Within r²SCAN, Y2HfPd9 (P4/mmm) is found to have a resistivity times mean free path along worst axis of 23.9 ×10⁻¹⁶ Ω m².

Within r²SCAN, Cu1 Ge4 Ni15 (P4/mmm) is found to have a volume of 11.0 Å³/atom.